Computed values

r²SCAN run on barium zinc oxide BaZnO2 [R-3m] finished: electron band mass = 0.61 m₀
r2SCAN+rVV10 run on TcSe3O4 [Pm] finished: electron band mass = 0.66 m₀
PBEsol run on zinc indium aluminum selenide Zn3InAlSe6 [R3], ε_biax = -1.5% in the (0001) plane finished: electron band mass = 0.13 m₀
r2SCAN+U run on cesium cobalt palladium fluoride CsCoPdF6 [Imma] finished: electron band mass = 8.10 m₀
TM run on BaPbNb2N2O4 [I4mm] (remark: doubtful) finished: electron band mass = 0.55 m₀
r²SCAN run on Al3O3N [R-3m] finished: electron band mass = 0.39 m₀
r²SCAN run on Ag2As2O7 [C2/m] finished: electron band mass = 1.30 m₀
r2SCAN+rVV10 run on KAs [P212121] finished: electron band mass = 0.52 m₀
r²SCAN run on BaLaO6I [P312], on the lattice of BaLuO6I finished: electron band mass = 0.62 m₀
r²SCAN run on Sr2CaV2O8 [Cm] (remark: doubtful) finished: electron band mass = 2.37 m₀
LDA run on ordered Na0.5Li1.5O [Pn-3m] finished: electron band mass = 0.57 m₀
r2SCAN+rVV10 run on Ca4P2Se [Fd-3m] finished: electron band mass = 0.51 m₀